Simulation summary

compound; symmetry; functional; result
Fe2Co; I4/mmm; PBEsol+DMFT; "largest lasting moment of a d shell in the paramagnet 2.144 μB; largest instantaneous moment of a d shell 2.536 μB"
tetragonal Sn4CGe3; P-4m2; hybrid DFT (HSE06); lowest optical phonon at the zone centre (negative if imaginary) 48.70 cm⁻¹